First-principles data

According to MACE-MPA-0 (machine-learned potential), CaPbHfTiO6 in Pm, No. 6 has a cell volume V (10 atoms) of 134.5 Å³.
At the rev-vdW-DF2 level, BaCdPH in P63mc shows a cell volume V of 188.8 Å³, a number of atoms in the cell of 8 and a volume per atom of 23.60 Å³.
According to r2SCAN+rVV10, Rb2SiBrF5 in P4/nmm, No. 129 has a cell volume V (18 atoms) of 369.4 Å³.
At the Stillinger-Weber (force field) level, ordered Cd0.5Zn0.5Se0.25Te0.75 in P-4m2, No. 115 shows a cell volume V of 236.3 Å³ and a number of atoms in the cell of 8.
At the r2SCAN meta-GGA level, Ho3Cu4Ge4 in Immm shows a cell volume V (22 atoms) of 377.7 Å³ and a volume per atom of 17.17 Å³.
According to HSE06 hybrid DFT, Na3Cu3P2S8 in P1, No. 1 has a cell volume V (Z = 1) of 330.0 Å³.
At the r2SCAN meta-GGA level, LiLa2Pt4Si3 in P-4m2 shows a cell volume V (Z = 1) of 182.2 Å³.
According to DFT (PBE), potassium platinum carbide (K2PtC2) in P-3m1, No. 164 has a cell volume V (Z = 1) of 121.7 Å³.
According to r2SCAN meta-GGA, Sc6GeSe3S2 in C2/m, No. 12 has a cell volume V of 471.1 Å³ and a number of formula units Z of 2.
At the PET-OMAD-S (machine-learned potential) level, the Cd-La-Zn compound Cd4LaZn in Pmma, No. 51 shows a cell volume V (12 atoms) of 269.4 Å³ and a volume per atom of 22.45 Å³.
According to DFT (PBE), InGa5NAs5 in P3m1, No. 156 has a cell volume V (Z = 1) of 273.9 Å³.
At the SevenNet-0 (machine-learned potential) level, indium hafnium manganese silicide (In2HfMnSi2) in P-3m1, No. 164 shows a cell volume V of 110.7 Å³, a number of formula units Z of 1 and a volume per atom of 18.45 Å³.
According to r2SCAN meta-GGA, YPt2B2C (yttrium platinum borocarbide) in I4/mmm, No. 139 has a cell volume V (Z = 2) of 154.1 Å³.
At the r2SCAN+rVV10 level, SrBi2S4 in Cmcm shows a cell volume V (28 atoms) of 727.7 Å³.
At the r2SCAN+rVV10 level, matlockite-type calcium fluorobromide shows a cell volume V (Z = 2) of 118.7 Å³.
At the HSE06 hybrid DFT level, LaTeI in P4/nmm shows a cell volume V (Z = 2) of 206.1 Å³.